{"compound": "hcp Au", "space_group": "P63/mmc", "system": "started as hcp", "method": "PET-OMAD-S (machine-learned potential)", "energy relative to the face-centred cubic (fcc) structure [meV/atom]": 5.08}